Compound, Method, Remark, Result
"cubic HfO2(111)/ZnO(0001)B interface, fit 3", r2SCAN+rVV10, -, work of separation 2.68 J/m²; shortest distance across 2.01 Å
SrN2O6(100)/Cu2WS4(001) interface, r2SCAN+rVV10, -, work of separation 0.172 J/m²; shortest distance across 3.14 Å; interface dipole 0.106 eV
PrPt2(100)/CdCN2(01-12) interface, r2SCAN+rVV10, this method failed a lab check: work of separation, work of separation 1.63 J/m²
NdZn(100)/CuCrO2(1-102) interface, r2SCAN+rVV10, this method failed a lab check: work of separation, work of separation 1.63 J/m²
LaCuO2(01-12)/GaAs(100) interface, r2SCAN+rVV10, -, work of separation 0.725 J/m²; shortest distance across 1.89 Å; interface dipole -1.27 eV
AgMg(110)–α-MoB-structured WB(112) interface, r2SCAN+rVV10, -, work of separation 2.38 J/m²; work of adhesion (at most twice the metal's surface energy) 2.18 J/m²; contact angle 0 degrees; spacing 2.00 Å
F-43m ZnSe(110) on Fd-3m Ge(110), r2SCAN+rVV10, -, work of separation 1.53 J/m²; shortest distance across 2.40 Å; interface dipole -0.105 eV
P63/mmc Ti(10-11) on Pnma CaSnO3(010), r2SCAN+rVV10, this method failed a lab check: work of separation, work of separation 5.67 J/m²
P6/mmm TiB2(10-12) on I-43m Ca4Al6O13(100), r2SCAN+rVV10, this method failed a lab check: work of separation, work of separation 1.89 J/m²
TiNb3O6(11-20)/trigonal Pr2O3(0001) interface, r2SCAN+rVV10, -, work of separation 1.27 J/m²; shortest distance across 1.85 Å; interface dipole 1.30 eV
Hf3Ge2(110)/InNbO4(110) interface, r2SCAN+rVV10, this method failed a lab check: work of separation, work of separation 3.35 J/m²
cubic CdSe(110)/MgF2(110) interface, r2SCAN+rVV10, -, work of separation 0.292 J/m²; shortest distance across 2.43 Å; interface dipole -0.00162 eV
"AgAlSe2(103)/hexagonal MoTe2(0001) interface, fit 2", r2SCAN+rVV10, -, work of separation 0.242 J/m²; shortest distance across 2.87 Å; interface dipole 0.321 eV
SrTl(111)/rhombohedral Ga2O3(0001) interface, r2SCAN+rVV10, this method failed a lab check: work of separation, work of separation 1.84 J/m²
"TiSi(210)/Cu(100) interface, fit 2", r2SCAN+rVV10, -, work of separation 3.18 J/m²; shortest distance across 2.32 Å; contact potential -0.174 eV
Au(001)–wurtzite-structured ZnO(11−20) interface, r2SCAN+rVV10, this method failed a lab check: a work of adhesion's change between two substrates, work of separation 1.16 J/m²; work of adhesion (at most twice the metal's surface energy) 1.16 J/m²; contact angle 100 degrees
R-3m TlErS2(0001) on R-3c Al2O3(0001), r2SCAN+rVV10, -, work of separation 0.293 J/m²; shortest distance across 2.76 Å; interface dipole -0.565 eV
InI(001)/hexagonal MoTe2(0001) interface, r2SCAN+rVV10, -, work of separation 0.30 J/m²; shortest distance across 3.72 Å; interface dipole 0.11 eV
GdInO3(11-20)/LaYO3(110) interface, r2SCAN+rVV10, -, work of separation 1.27 J/m²; shortest distance across 2.17 Å; interface dipole 1.68 eV
P4/mmm MnPd(001) on Pa-3 RuS2(100), r2SCAN+rVV10, this method failed a lab check: work of separation, work of separation 2.35 J/m²
P63/mcm Nb5N6(0001) on P63/mmc LiO(0001), r2SCAN+rVV10, this method failed a lab check: work of separation, work of separation 4.51 J/m²
BaTiF6(11-20)/LiBr(110) interface, r2SCAN+rVV10, -, work of separation 0.30 J/m²; shortest distance across 1.90 Å; interface dipole -0.67 eV
Ag(111)/CrI3(0001) interface, r2SCAN+rVV10, this method failed a lab check: work of separation, work of separation 0.71 J/m²
PtSn(10-10)/PdTe(10-10) interface, r2SCAN+rVV10, -, work of separation 1.74 J/m²; shortest distance across 2.76 Å; contact potential -0.471 eV